First-principles data

| formula | symmetry | theory | remark | result |
|---|---|---|---|---|
| monoclinic Y$_2$CrMnSi$_2$C | No. 8 | r²SCAN | - | mean combined spin moment of each Cr atom and the polarization it induces 2.05 μB; mean combined spin moment of each Mn atom and the polarization it induces 2.4 μB |
| CrVO4-type titanium(III) phosphate | No. 63 | r2SCAN+U | - | mean combined spin moment of each Ti atom and the polarization it induces 1 μB |
| orthorhombic RuPO$_4$ | No. 63 | r²SCAN | - | mean combined spin moment of each Ru atom and the polarization it induces 1 μB |
| monoclinic RbAgFe$_2$Cl$_8$ | No. 12 | r2SCAN+U+rVV10 | - | mean combined spin moment of each Fe atom and the polarization it induces 5 μB |
| Gd(OH)2I | P21/m | r2SCAN+rVV10 | - | mean combined spin moment of each Gd atom and the polarization it induces 7 μB |
| tetragonal AcMnO$_4$ | No. 141 | r2SCAN+U | - | mean combined spin moment of each Mn atom and the polarization it induces 2 μB |
| monoclinic Tl$_2$FeCl$_4$ | No. 4 | r2SCAN+U+rVV10 | Some of its fitted couplings may be false, so none of these values can be relied on | mean combined spin moment of each Fe atom and the polarization it induces 4 μB |
| orthorhombic CrTaO$_4$ (chromium tantalate) | No. 65 | r2SCAN+U | - | mean combined spin moment of each Cr atom and the polarization it induces 3 μB |